compound, symmetry, method, result
CrRbCl3, "C2/c, #15", PBE, D_calc 2.85 g cm⁻³; energy of cohesion 3.26 eV/atom
Zr2HfC2N, "P3m1, #156", PBEsol, minimum optical phonon frequency ω_min at the Γ point (imaginary modes negative) 120.4 1/cm; phonon-induced electrical resistivity parallel to the basal plane at 300 K 9.785 μΩ cm; 300 K lattice-scattering resistivity along c 15.94 μΩ cm; electron-phonon mass enhancement parameter λ 0.295; electronic mean free path ℓ at 300 K 14.52 nm